1. Hf2S in P-3m1: r²SCAN lowest zone-center optical phonon frequency (negative if imaginary) 105.9 1/cm, average linear CTE at 300 K 6.834 10⁻⁶/K, in-plane (⊥ c) coefficient of linear thermal expansion at 300 K 4.550 10⁻⁶/K, αc at 300 K 11.40 10⁻⁶/K, Grüneisen parameter at 300 K 1.451, Cp at 300 K 70.35 J/(mol K)
2. In3GaAl2P6 in Pmm2: GGA-PBEsol lowest zone-center optical phonon frequency (negative if imaginary) 55.90 1/cm, average ε∞ 10.04, average linear CTE at 300 K 3.694 10⁻⁶/K, Grüneisen parameter at 300 K 0.526, Cp at 300 K 262.9 J/(mol K), absolute entropy at 298.15 K 335.5 J/(mol K)